r²SCAN run on Sm2Hf2O7 pyrochlore finished: conventional cell volume (Z = 8) = 1185 Å³, volume per atom = 13.47 Å³